Computed values

CuN₂H₆Br (space group #15) was studied in r²SCAN+rVV10, where its rate of change of the band gap with pressure equals -57.8 meV/GPa, its calculated volume deformation potential of the band gap aV equals 0.87 eV, its calculated change in the smallest direct energy gap per unit volumetric strain equals 0.78 eV and its bulk modulus under hydrostatic loading equals 15.1 GPa.
Within r²SCAN+rVV10, As₄Se₂S₃ (space group #15) is found to have a rate of change of the band gap with pressure of -54.3 meV/GPa, a calculated volume deformation potential of the band gap aV of 1.01 eV, a calculated change in the smallest direct energy gap per unit volumetric strain of 1.09 eV and a bulk modulus under hydrostatic loading of 18.6 GPa.
Within r2SCAN, SnHfCaSrO₆ (space group #216) is found to have a rate of change of the band gap with pressure of 55.2 meV/GPa, a calculated volume deformation potential of the band gap aV of -9.59 eV, a calculated change in the smallest direct energy gap per unit volumetric strain of -9.59 eV and a bulk modulus under hydrostatic loading of 174 GPa.
WOCl₄ (space group #79) was studied in r²SCAN+rVV10, where its rate of change of the band gap with pressure equals -14.3 meV/GPa, its calculated volume deformation potential of the band gap aV equals 0.20 eV, its calculated change in the smallest direct energy gap per unit volumetric strain equals 1.41 eV and its bulk modulus under hydrostatic loading equals 13.7 GPa.